Task: estimate the r²SCAN result for Pt2AuZn4 (Cmmm).
Answer: spin polarisation of the current, negative for the minority spin 0.00 %, lowest plasma frequency of any direction 3.97 eV, highest plasma frequency of any direction 7.04 eV, resistivity times mean free path 14.1 10⁻¹⁶ Ω m², resistivity times mean free path, along the best axis 9.9 10⁻¹⁶ Ω m² and resistivity times mean free path, along the worst axis 31.0 10⁻¹⁶ Ω m²

Task: estimate the r²SCAN result for Ru2AlP (P4/mmm).
Answer: interband ε2 (0.5 eV) 21, interband ε2 (0.75 eV) 11, interband ε2 (1 eV) 8.1, interband ε2 (1.25 eV) 7.5, interband ε2 (1.5 eV) 8.4 and interband ε2 (2 eV) 11

Task: estimate the r²SCAN result for a (001)-oriented surface of AgBiF4 (P4/mmm) (a half layer of Ag termination above 2 F).
Answer: outer atoms move out from slab middle (Ag) -0.33 Å

Q: What does r²SCAN give for Mg2HfCo9 (R-3m)?
A: The plasma frequency is 4.05 eV, the rms Fermi velocity is 2.97 ×10⁵ m/s, the resistivity times mean free path is 11.5 ×10⁻¹⁶ Ω m², the lowest plasma frequency is 3.88 eV, the highest plasma frequency is 4.13 eV and the resistivity times mean free path along best axis is 10.9 ×10⁻¹⁶ Ω m².